{"compound": "V₃SnN", "space_group": "No. 221", "method": "PBEsol+DMFT", "Sommerfeld coefficient [mJ/(mol K²)]": 14.530}
{"compound": "GaAl3N4", "space_group": "P-43m", "method": "first-order quasi-harmonic phonons in HSE06 (with r2SCAN's k-mesh correction)", "orientationally averaged CLTE at T = 300 K calculated with HSE06 [ppm/K]": 3.1, "mean linear thermal expansion coefficient from 300 to 1000 K calculated with HSE06 [ppm/K]": 4.9, "mode-averaged Gruneisen parameter ⟨γ⟩ from HSE06 at T = 300 K": 0.79, "isochoric temperature derivative of pressure at 300 K from the HSE06 hybrid functional [MPa/K]": 1.90, "Reuss bulk modulus BR at 300 K (HSE06) [GPa]": 203.1, "specific heat at constant pressure at 300 K calculated with HSE06 [J/(mol K)]": 124.8}
{"compound": "mercury(II) molybdate (HgMoO₄)", "space_group": "No. 15", "method": "r2SCAN", "S_vib(50 K) [J/(mol K)]": 18.6, "S_vib(100 K) [J/(mol K)]": 49.8, "S_vib(200 K) [J/(mol K)]": 103.8, "S_vib(298 K) [J/(mol K)]": 145.2, "S_vib(600 K) [J/(mol K)]": 234.0, "S_vib(1000 K) [J/(mol K)]": 306.6}
{"compound": "orthorhombic lutetium nickelate (LuNiO3)", "system": "+4.5% shear, axes [010] and [100]", "method": "PBEsol+DMFT", "Sommerfeld coefficient [mJ/(mol K²)]": 13.635}
{"compound": "Li2BaMg(PO4)2", "space_group": "P-3", "method": "r2SCAN", "constant-volume heat capacity (Cv, 50 K) [J/(mol K)]": 27, "constant-volume heat capacity (Cv, 100 K) [J/(mol K)]": 88, "constant-volume heat capacity (Cv, 200 K) [J/(mol K)]": 181, "constant-volume heat capacity (Cv, 298 K) [J/(mol K)]": 235, "constant-volume heat capacity (Cv, 600 K) [J/(mol K)]": 307, "constant-volume heat capacity (Cv, 1000 K) [J/(mol K)]": 332}
{"compound": "Sc₃Pd₂Cu", "space_group": "No. 123", "method": "r2SCAN", "E_hull [meV/atom]": 0.0, "cohesive energy (E_coh) [eV atom⁻¹]": 4.73, "N(EF) [per eV per atom]": 0.65, "band-structure Sommerfeld coefficient γ_band [mJ/(mol K²)]": 9.12, "theoretical density [g/cm³]": 6.48}
{"compound": "Ba2Mg3In4", "space_group": "Cmce", "method": "r2SCAN", "E_hull [meV/atom]": 99, "cohesive energy (E_coh) [eV atom⁻¹]": 2.45, "N(EF) [per eV per atom]": 0.52, "band-structure Sommerfeld coefficient γ_band [mJ/(mol K²)]": 11.07, "theoretical density [g/cm³]": 5.01}
{"compound": "magnesium oxide (MgO)", "space_group": "No. 72", "method": "r2SCAN", "S_vib(50 K) [J/(mol K)]": 0.6, "S_vib(100 K) [J/(mol K)]": 3.6, "S_vib(200 K) [J/(mol K)]": 15.2, "S_vib(298 K) [J/(mol K)]": 27.8, "S_vib(600 K) [J/(mol K)]": 57.0, "S_vib(1000 K) [J/(mol K)]": 81.0, "expt.": "MgO (Fm-3m): standard entropy = 6.4 cal/(mol K) (298 K, low-temperature heat capacity)"}
{"compound": "CaPd₆Bi", "space_group": "No. 123", "method": "r2SCAN", "E_hull [meV/atom]": 22, "cohesive energy (E_coh) [eV atom⁻¹]": 4.02, "N(EF) [per eV per atom]": 0.39, "band-structure Sommerfeld coefficient γ_band [mJ/(mol K²)]": 7.28, "theoretical density [g/cm³]": 10.76, "formation energy per atom including spin-orbit coupling [eV atom⁻¹]": -0.362}
{"compound": "Ag₂CuSnS₄", "space_group": "No. 82", "method": "r2SCAN", "E_hull [meV/atom]": 18, "cohesive energy (E_coh) [eV atom⁻¹]": 3.40, "N(EF) [per eV per atom]": 0.65, "band-structure Sommerfeld coefficient γ_band [mJ/(mol K²)]": 12.32, "theoretical density [g/cm³]": 4.93, "formation energy per atom including spin-orbit coupling [eV atom⁻¹]": -0.305}
{"compound": "Ag₅As", "space_group": "No. 8", "method": "r2SCAN", "E_hull [meV/atom]": 73, "cohesive energy (E_coh) [eV atom⁻¹]": 2.80, "N(EF) [per eV per atom]": 0.25, "band-structure Sommerfeld coefficient γ_band [mJ/(mol K²)]": 3.60, "theoretical density [g/cm³]": 9.65}
{"compound": "KCuZrTe₂Se", "space_group": "No. 63", "method": "r2SCAN+rVV10", "E_hull [meV/atom]": 5, "cohesive energy (E_coh) [eV atom⁻¹]": 4.19, "N(EF) [per eV per atom]": 0.02, "band-structure Sommerfeld coefficient γ_band [mJ/(mol K²)]": 0.30, "theoretical density [g/cm³]": 5.47, "formation energy per atom including spin-orbit coupling [eV atom⁻¹]": -1.061}
{"compound": "PrB₂O₄Cl", "space_group": "No. 2", "method": "r2SCAN", "constant-volume heat capacity (Cv, 50 K) [J/(mol K)]": 25.6, "constant-volume heat capacity (Cv, 100 K) [J/(mol K)]": 62.4, "constant-volume heat capacity (Cv, 200 K) [J/(mol K)]": 103.2, "constant-volume heat capacity (Cv, 298 K) [J/(mol K)]": 127.2, "constant-volume heat capacity (Cv, 600 K) [J/(mol K)]": 166.4, "constant-volume heat capacity (Cv, 1000 K) [J/(mol K)]": 184.8}
{"compound": "AuAl with palladium occupying 1 out of 12 gold sites and gallium occupying 1 out of 12 aluminum sites", "method": "r2SCAN", "relative formation volume ΔVf/V_elements [%]": 2.11, "formation enthalpy [eV/atom]": -0.428, "E_hull (compound itself excluded from the hull) [eV/atom]": 0.0049}
{"compound": "molybdenum iron boride (Mo₂FeB₂)", "space_group": "No. 127", "method": "r2SCAN", "S_vib(50 K) [J/(mol K)]": 2.0, "S_vib(100 K) [J/(mol K)]": 16.0, "S_vib(200 K) [J/(mol K)]": 55.0, "S_vib(298 K) [J/(mol K)]": 89.0, "S_vib(600 K) [J/(mol K)]": 164.5, "S_vib(1000 K) [J/(mol K)]": 225.0}
{"compound": "Sr2YCu3O7", "space_group": "Pmmm", "method": "r2SCAN", "E_hull [meV/atom]": 19, "cohesive energy (E_coh) [eV atom⁻¹]": 5.10, "N(EF) [per eV per atom]": 0.18, "band-structure Sommerfeld coefficient γ_band [mJ/(mol K²)]": 5.6, "theoretical density [g/cm³]": 5.83}
{"compound": "PrRuSn", "space_group": "No. 62", "method": "r2SCAN", "remark": "4f levels left out", "E_hull [meV/atom]": 58, "N(EF) [per eV per atom]": 0.58, "band-structure Sommerfeld coefficient γ_band [mJ/(mol K²)]": 4.08, "theoretical density [g/cm³]": 8.71, "formation energy per atom including spin-orbit coupling [eV atom⁻¹]": -0.545}
{"compound": "Ti₅Ru", "space_group": "No. 123", "method": "r2SCAN", "E_hull [meV/atom]": 56, "cohesive energy (E_coh) [eV atom⁻¹]": 5.19, "N(EF) [per eV per atom]": 1.03, "band-structure Sommerfeld coefficient γ_band [mJ/(mol K²)]": 14.52, "theoretical density [g/cm³]": 5.75}
{"compound": "monoclinic NiTi(001) surface", "system": "t_film = 4.6 Å", "method": "PBEsol+DMFT", "Sommerfeld coefficient [mJ/(mol K²)]": 4.476}
{"compound": "zinc oxide (ZnO)", "space_group": "No. 156", "method": "r2SCAN", "constant-volume heat capacity (Cv, 50 K) [J/(mol K)]": 8.0, "constant-volume heat capacity (Cv, 100 K) [J/(mol K)]": 18.2, "constant-volume heat capacity (Cv, 200 K) [J/(mol K)]": 32.2, "constant-volume heat capacity (Cv, 298 K) [J/(mol K)]": 39.8, "constant-volume heat capacity (Cv, 600 K) [J/(mol K)]": 47.0, "constant-volume heat capacity (Cv, 1000 K) [J/(mol K)]": 48.8, "expt.": "ZnO (zincite, P63mc): heat capacity = 40.25 J/(mol K) (298 K)"}
{"compound": "Zr₃Cu₂Al₇", "space_group": "No. 166", "method": "r2SCAN", "E_hull [meV/atom]": 39, "cohesive energy (E_coh) [eV atom⁻¹]": 4.66, "N(EF) [per eV per atom]": 0.31, "band-structure Sommerfeld coefficient γ_band [mJ/(mol K²)]": 8.9, "theoretical density [g/cm³]": 4.98}
{"compound": "ScTiNbAu", "space_group": "P4mm", "method": "PBEsol+DMFT", "Sommerfeld coefficient [mJ/(mol K²)]": 13.300}
{"compound": "Ca₂BiGaO₆", "space_group": "No. 14", "method": "r2SCAN", "S_vib(50 K) [J/(mol K)]": 11, "S_vib(100 K) [J/(mol K)]": 48, "S_vib(200 K) [J/(mol K)]": 134, "S_vib(298 K) [J/(mol K)]": 207, "S_vib(600 K) [J/(mol K)]": 362, "S_vib(1000 K) [J/(mol K)]": 485}
{"compound": "Ti₂V₂N₃", "space_group": "No. 12", "method": "PBEsol+DMFT", "Sommerfeld coefficient [mJ/(mol K²)]": 13.965}